First-principles data

| Crystal | Space group | Functional | Remark | Result |
|---|---|---|---|---|
| monoclinic MnHAsO3 | C2/m | r2SCAN+U | - | volume of the unit cell 321.6 Å³; number of atoms in the cell 24 |
| orthorhombic NiSi | Pmmn | MACE-MPA-0 (machine-learned potential) | doubtful: it relaxed to a cell whose proportions differ from the given one's by over 8% | volume of the unit cell 46.13 Å³; number of formula units Z 2 |
| orthorhombic TiZr2O6 | Immm | SevenNet-l3i5 (machine-learned potential) | - | cell volume (18 atoms) 192.8 Å³; volume per atom 10.71 Å³ |
| orthorhombic PdP2O6 | Pmna | PBE | - | cell volume V (Z = 2) 261.4 Å³ |
| cubic MnLa3Mg | Pm-3m | rSCAN | - | unit cell volume 149.9 Å³; number of atoms in the cell 5 |
| hexagonal Al3ZnCa3Ge2 | P-62m | AM05 | - | unit cell volume (Z = 1) 183.5 Å³; volume per atom 20.39 Å³ |
| hexagonal CaNaAt3 | P6_3/mmc | r2SCAN | - | conventional cell volume 486.2 Å³; number of atoms in the cell 10 |
| V3Ru | Immm | optPBE-vdW | - | unit cell volume 107.4 Å³; number of formula units Z 2 |
| hexagonal Cr6ZrP4 | P-6m2 | PBEsol | - | volume of the conventional unit cell 134.2 Å³; number of formula units Z 1; volume per atom 12.20 Å³ |
| rhombohedral Hf4Rb4Ge3O16 | R3m | r2SCANh | - | cell volume V (hexagonal axes, 81 atoms) 1655 Å³ |
| cubic HfOs2Ge | Fm-3m | r2SCAN | - | unit cell volume 245.9 Å³; number of atoms in the cell 16; volume per atom 15.37 Å³ |
| orthorhombic VTa3S10 | Amm2 | PBE+U | - | conventional cell volume (28 atoms) 789.6 Å³ |
| rhombohedral ZnPbTe2 | R3m | PET-OMAD-S (machine-learned potential) | - | unit cell volume (hexagonal axes, Z = 3) 428.5 Å³ |
| RhB2 | Pmmn | r2SCAN | - | volume of the conventional unit cell (Z = 2) 55.23 Å³ |
| monoclinic AlIn2P2As | Cm | PBEsol | - | volume of the unit cell 293.0 Å³; number of formula units Z 2; volume per atom 24.42 Å³ |
| trigonal Mg6Ca3Sb2PAs3 | P31m | HSE06 | - | volume of the conventional unit cell 370.5 Å³; number of atoms in the cell 15 |
| rhombohedral HgCdTe2 | R3m | PET-OMat-S (machine-learned potential) | - | volume of the conventional unit cell (hexagonal axes) 440.4 Å³; number of formula units Z 3 |
| monoclinic K2Se5 | C2/m | PBEsol | - | cell volume V 387.8 Å³; number of atoms in the cell 14 |
| trigonal CSi5 | P3m1 | PBEsol | - | unit cell volume (6 atoms) 99.68 Å³ |
| BaPdO3 | P63/mmc | N12 | - | volume of the unit cell 145.9 Å³; number of atoms in the cell 10; volume per atom 14.59 Å³ |
| orthorhombic Mo3N4 | Pbcn | r2SCAN | - | cell volume V (Z = 4) 304.1 Å³; volume per atom 10.86 Å³ |
| monoclinic CSi7 | Pm | GFN1-xTB (tight binding) | - | cell volume (Z = 1) 151.4 Å³ |
| CrB-type CoY | - | r2SCAN | - | conventional cell volume (8 atoms) 167.2 Å³; volume per atom 20.90 Å³ |
| hexagonal Mg3BN3 | P6_3/mmc | PET-OMat-S (machine-learned potential) | - | unit cell volume 177.4 Å³; number of atoms in the cell 14; volume per atom 12.67 Å³ |